When Co3GaAl3 (R-3m) is calculated with r2SCAN+DMFT at 600 K with a fixed double counting, the daylight transmittance of a 10 nm film of the metal from dynamical mean-field theory is 45 %, the energy gap of the paramagnetic phase in the DMFT optical-response calculation is 0.0 eV, the ratio of DMFT to DFT optical spectral weight up to 0.5 eV is 99 %, the α(5000 nm) from DMFT is 35.5 per μm, the DMFT-calculated reflectivity R at λ = 5000 nm is 89 % and the solar absorptance αs of a planar surface (DMFT) is 44.3 %. We ran r2SCAN+DMFT at 600 K with a fixed double counting on Mn2Ga5 (P4/mbm) and found that its daylight transmittance of a 10 nm film of the metal from dynamical mean-field theory is 15 %, its energy gap of the paramagnetic phase in the DMFT optical-response calculation is 0.0 eV, its ratio of DMFT to DFT optical spectral weight up to 0.5 eV is 74 %, its α(5000 nm) from DMFT is 24.0 per μm, its DMFT-calculated reflectivity R at λ = 5000 nm is 81 % and its solar absorptance αs of a planar surface (DMFT) is 39.6 %.